First-principles data

| crystal | symmetry | method | result |
|---|---|---|---|
| tetragonal BaSrCa2Cu | P4/mmm, #123 | r²SCAN | magnetization 0.009 T; spin polarization at E_F 1 % |
| hexagonal HfRhIn | P-62m, #189 | r²SCAN | magnetization 0.018 T; spin polarization at E_F 4 % |
| tetragonal Fr4NpF10 | I4/m, #87 | r²SCAN | magnetization 0.031 T |
| orthorhombic SrNb2F11 | Ibam, #72 | r²SCAN | magnetization 0.054 T; spin polarization at E_F 100 % |
| orthorhombic La3MoO7 | Pmn2_1, #31 | r²SCAN+U | magnetization 0.071 T |
| EuSeO4 | Cmcm | r²SCAN | magnetization 0.83 T; spin polarization at E_F 88 % |
| monoclinic MnFe7(PO4)8 | Pm, #6 | r²SCAN+U | magnetization 0.021 T |
| monoclinic CaVF6 | C2/m, #12 | r²SCAN+U | magnetization 0.091 T |
| rhombohedral LiBa3PtO6 | R-3c, #167 | r²SCAN | magnetization 0.068 T; spin polarization at E_F -98 % |
| monoclinic K2MgPuCl6 | P2_1/c, #14 | r²SCAN+U | magnetization 0.25 T |
| monoclinic Cs2AcNpSe4 | P2/m, #10 | r²SCAN+rVV10 | magnetization 0.16 T |
| tetragonal Ni6GaAs | P4/mmm, #123 | r²SCAN | magnetization 0.060 T; spin polarization at E_F -50 % |
| CoPd6Cu | Fm-3m | r²SCAN | magnetization 0.40 T; spin polarization at E_F -51 % |
| monoclinic K4LiPu3O8 | C2/m, #12 | r²SCAN+U | magnetization 0.22 T; spin polarization at E_F 100 % |
| orthorhombic SrLa3Ga2 | Pmc2_1, #26 | r²SCAN | magnetization 0.059 T; spin polarization at E_F 81 % |
| trigonal Sr3Fe2SnO9 | P-3m1, #164 | r²SCAN+U | magnetization 0.51 T; spin polarization at E_F 73 % |